LaFeIrSi2 [#119]; r²SCAN; elastic constant (C11) 226 GPa; elastic constant (C12) 96.1 GPa; elastic constant (C13) 78.6 GPa; elastic constant (C33) 143 GPa; elastic constant (C44) 95.6 GPa; elastic constant (C66) 67.3 GPa
C12H8BrCuN2 [P-1]; r2SCAN+rVV10; elastic constant (C44) 4.5 GPa; elastic constant (C55) 10.9 GPa; elastic constant (C66) 6.3 GPa; elastic constant (C14) -1.6 GPa; elastic constant (C15) -5.3 GPa; elastic constant (C16) 2.8 GPa
La6Ir3Ag [#11]; r²SCAN; elastic constant (C11) 69.8 GPa; elastic constant (C12) 44.5 GPa; elastic constant (C13) 38.2 GPa; elastic constant (C22) 91.2 GPa; elastic constant (C23) 41.8 GPa; elastic constant (C33) 65.5 GPa
CuNiO2 [#12]; r2SCAN+U; elastic constant (C46) -18.5 GPa
Rb2ZrTe3 [#14]; r2SCAN+rVV10; elastic constant (C46) 0.3 GPa
Fe3Ge [#223]; r²SCAN; elastic constant (C11) 360 GPa; elastic constant (C12) 63.6 GPa; elastic constant (C44) 39.7 GPa
Ca11Al14O32 [#5]; r²SCAN; elastic constant (C46) 2.1 GPa
Nb3Mo4 [R-3]; r²SCAN; elastic constant (C11) 343 GPa; elastic constant (C12) 163 GPa; elastic constant (C13) 187 GPa; elastic constant (C33) 322 GPa; elastic constant (C44) 111 GPa; elastic constant (C14) 17.4 GPa